First-principles data

Crystal	Symmetry	Method	Remark	Result
lead titanium vanadium oxide (Pb₂TiVO₆)	No. 123	DFT-PBEsol	-	unit cell volume 117.3 Å³; number of atoms in the cell 10
intermetallic CsNaMgPb	No. 40	DFT (r2SCAN)	-	unit cell volume 669.7 Å³; number of atoms in the cell 16; volume per atom 41.86 Å³
lutetium iron nickel hydride (LuFeNiH₆)	No. 216	DFT (r2SCAN)	-	unit cell volume 263.9 Å³; number of formula units Z 4
bismuth tin sulfide (Bi₂SnS₄)	No. 62	DFT (r2SCAN)	-	unit cell volume (Z = 4) 756.8 Å³
intermetallic NiFe	No. 187	DFT-PBEsol	-	unit cell volume 21.50 Å³; number of formula units Z 1; volume per atom 10.75 Å³
AlCdSbTe	No. 160	r2SCAN+rVV10	-	unit cell volume (hexagonal axes) 390.1 Å³; number of formula units Z 3; volume per atom 32.51 Å³
PbMg₂Se₂S	No. 36	PET-OMAD-S (machine-learned potential)	-	unit cell volume 671.4 Å³; number of formula units Z 4
LaSeCl	No. 59	SevenNet-l3i5+D3(BJ) (machine-learned potential)	doubtful: it relaxed to a cell whose proportions differ from the given one's by over 8%	unit cell volume (6 atoms) 170.5 Å³